Simulation summary

| Formula | Space group | Method | Branch-point energy relative to the valence band maximum [eV] |
|---|---|---|---|
| ordered Cd1.5Zn6.5OS7 | No. 115 | an estimate of the branch point (r2SCAN) | 1.50 |
| CdP2 | No. 33 | an estimate of the branch point (r2SCAN+rVV10) | 0.41 |
| Sr5Cd3Sb3F7 | No. 129 | an estimate of the branch point (r2SCAN+rVV10) | -0.84 |